compound & symmetry & theory & remark & result \\
\hline
CuGeLa3Se7 & P63 & r2SCAN & - & unit cell volume 623.3 Å³; number of formula units Z 2 \\
C2GeSi & P-4m2 & PET-OMAD-S (machine-learned potential) & - & unit cell volume 44.36 Å³; number of atoms in the cell 4; volume per atom 11.09 Å³ \\
Nb6Mo5Ti & Immm & PET-OMat-S (machine-learned potential) & - & unit cell volume (Z = 2) 408.2 Å³ \\
Hg3PbTe5Zn & R3m & PBEsol & - & unit cell volume (hexagonal axes) 1055 Å³; number of atoms in the cell 30 \\
Si5Sn3 & R3m & HSE06 & - & unit cell volume (hexagonal axes) 602.3 Å³; number of formula units Z 3 \\
CdGePAs & I212121 & optB88-vdW & - & unit cell volume (16 atoms) 396.5 Å³ \\
Br3ClSe2 & R3 & r²SCAN+D4 & - & unit cell volume (hexagonal axes, 54 atoms) 1718 Å³; volume per atom 31.82 Å³ \\
Rb2NaAl3F12 & P21/m & r2SCAN & - & unit cell volume (Z = 2) 485.6 Å³; volume per atom 13.49 Å³ \\
NbNi5 & Cmmm & PBEsol & - & unit cell volume (12 atoms) 136.8 Å³; volume per atom 11.40 Å³ \\
H5LuOs & Cmcm & r2SCAN & - & unit cell volume (28 atoms) 232.4 Å³ \\
Mg2Sc2Te5 & P-3m1 & r²SCAN+rVV10 & - & unit cell volume (Z = 1) 293.9 Å³ \\
Ca2IrLaSr & P4/mmm & HSE06 & - & unit cell volume 186.9 Å³; number of atoms in the cell 5 \\
rutile O2Sn & - & r2SCAN & - & unit cell volume (6 atoms) 72.54 Å³ \\
AcPtSi & I41md & r2SCAN & - & unit cell volume 285.5 Å³; number of formula units Z 4 \\
Cu8HSb2V2 & P4/mmm & r2SCAN & - & unit cell volume 164.1 Å³; number of formula units Z 1 \\
Cl5H3IrK2N & Pnma & r2SCAN & - & unit cell volume 964.8 Å³; number of atoms in the cell 48 \\
SrI2Br4 & I41/a & r²SCAN+rVV10 & - & unit cell volume 987.3 Å³; number of formula units Z 4 \\
Cu2Mn & P21/m & SevenNet-l3i5 (machine-learned potential) & doubtful: it relaxed to a cell whose proportions differ from the given one's by over 8% & unit cell volume 75.90 Å³; number of atoms in the cell 6; volume per atom 12.65 Å³ \\
Mo8O48Rb8Sb6TeW & C2 & r2SCAN & - & unit cell volume 2229 Å³; number of atoms in the cell 144 \\
Ta2V & I4/mmm & HSE12 & - & unit cell volume (6 atoms) 99.07 Å³ \\
AsHSi & R3m & HSE06+D3 & - & unit cell volume (hexagonal axes) 160.7 Å³; number of formula units Z 3; volume per atom 17.86 Å³ \\
KBa2Pt8 & P3m1 & r2SCAN & - & unit cell volume (Z = 3) 664.6 Å³ \\
Sr3Sb4O13 & R3m & r2SCAN & - & unit cell volume (hexagonal axes, Z = 3) 859.2 Å³ \\
IrPt2Ti & P4/mmm & HSE06 & - & unit cell volume 58.23 Å³; number of atoms in the cell 4 \\
2H-Te2W & - & LDA & - & unit cell volume (Z = 2) 143.2 Å³ \\
AgAl5Co & Cm & PBEsol & - & unit cell volume (14 atoms) 209.0 Å³ \\
WGaAl2 & I4/mmm & MACE-MPA-0 (machine-learned potential) & - & unit cell volume (8 atoms) 114.5 Å³ \\
NiPd & R-3m & LDA & - & unit cell volume (hexagonal axes) 74.20 Å³; number of atoms in the cell 6 \\
LaScP2 & R-3m & r2SCAN & - & unit cell volume (hexagonal axes, Z = 3) 277.8 Å³ \\
PbHgSe2 & R3m & r²SCAN+rVV10 & - & unit cell volume (hexagonal axes, Z = 3) 388.3 Å³ \\
Al2Ca3Ga4O14Sr & Cm & HSE06 & - & unit cell volume (48 atoms) 746.4 Å³ \\
Ba2ZnSeO6 & Fm-3m & sX-LDA & - & unit cell volume 475.1 Å³; number of atoms in the cell 40; volume per atom 11.88 Å³ \\